| crystal | symmetry | functional | remark | heat of formation [eV/atom] | observed |
|---|---|---|---|---|---|
| Ag2PdBa | R-3m | TM | doubtful: it includes the strain energy of another functional's geometry | -0.14 | - |
| CuMgNi2O4 | I4/mmm | r2SCAN+U | - | -1.54 | - |
| Y2LaO4 | R-3m | r2SCAN+rVV10 | - | -3.60 | - |
| Y2TeS2 | Immm | r2SCAN+rVV10 | - | -2.17 | - |
| CaMnFeThO6 | P21 | r2SCAN meta-GGA | - | -2.84 | - |
| wolframite WNiO4 | - | DFT-LDA | not the ground state; doubtful: it includes the strain energy of another functional's geometry | -1.94 | formation enthalpy = -1128 kJ/mol (298 K) |
| Zn2Sc | P-62m | r2SCAN meta-GGA | - | -0.40 | - |
| Sc2SrO4 | Fd-3m | DFT-LDA | doubtful: it includes the strain energy of another functional's geometry | -3.67 | - |
| AgSbSe2 | Cm | r2SCAN+rVV10 | - | -0.20 | AgSbSe2 (Fm-3m): formation enthalpy = -91 kJ/mol (298 K, EMF) |
| FeMn4BaGe2Sb | P4/mmm | r2SCAN meta-GGA | - | -0.34 | - |
| β-ZrNBr | - | r2SCAN meta-GGA | - | -1.91 | - |
| HfTiGa2Sb2 | Imma | r2SCAN+SOC | - | -0.35 | - |
| Cd3Mg3Te2Se4 | P-4m2 | r2SCAN+rVV10 | - | -0.94 | - |
| Ga5In3N8 | P3m1 | r2SCAN+D3(BJ) | - | -0.41 | - |
| α-ThC2 | - | rVV10 | - | -0.30 | formation enthalpy = -122.2 kJ/mol (monoclinic, 298 K) |
| AgSn2P3O12 | R-3 | r2SCAN meta-GGA | - | -2.07 | - |